| formula | symmetry | theory | remark | result |
|---|---|---|---|---|
| ordered Ta0.875Nb0.125 | I4/mmm | DFT (r2SCAN) | - | cell volume V 288.8 Å³; number of atoms in the cell 16 |
| Ge2Mn3SiZr3 | P-62m | DFT (r2SCAN) | doubtful | cell volume V 150.8 Å³; number of formula units Z 1 |
| As2Li4Sr | R-3m | DFT-LDA | - | unit cell volume (hexagonal axes) 379.4 Å³; number of formula units Z 3; volume per atom 18.07 Å³ |
| AlTi2 | P63/mmc | DFT-LDA | - | unit cell volume 93.74 Å³; number of atoms in the cell 6; volume per atom 15.62 Å³ |
| Na2Se3Si | Cmc21 | PET-OMat-S+D3(BJ) (machine-learned potential) | - | cell volume V 647.8 Å³; number of atoms in the cell 24 |
| AuHfSn | F-43m | PET-OMat-S (machine-learned potential) | - | conventional cell volume (12 atoms) 275.6 Å³ |
| IrPtSi2 | Pmm2 | DFT (PBE) | - | unit-cell volume (Z = 3) 171.5 Å³ |
| Cu3Ti | Pmmn | DFT (PBEsol) | - | cell volume 99.35 Å³; number of formula units Z 2; volume per atom 12.42 Å³ |
| PtS4Ti | P2/m | r2SCAN+rVV10 | - | volume of the conventional unit cell 115.9 Å³; number of atoms in the cell 6 |
| ReS2Se2W | Pm | r2SCAN+D3(BJ) | - | unit-cell volume 230.5 Å³; number of formula units Z 2; volume per atom 19.21 Å³ |
| CuGa6Ti3Zn2 | C2/m | SOGGA11 | - | unit cell volume (Z = 2) 380.2 Å³ |
| Cl7Hf2 | C2 | r2SCAN+rVV10 | - | volume of the unit cell (Z = 4) 983.2 Å³ |
| LuNaSe2 | R-3m | DFT (r2SCAN) | - | cell volume (hexagonal axes, 12 atoms) 294.6 Å³; volume per atom 24.55 Å³ |
| FeAl | Pnma | DFT (r2SCAN) | doubtful | unit-cell volume (8 atoms) 102.1 Å³ |
| Zn3WN4 | Pmn21 | r2SCAN+rVV10 | - | volume of the conventional unit cell (Z = 2) 193.1 Å³ |
| NdHg | Pm-3m | HISS | doubtful: the run may have ended in a false, metastable or unconverged electronic or spin state | cell volume V 62.72 Å³; number of formula units Z 1 |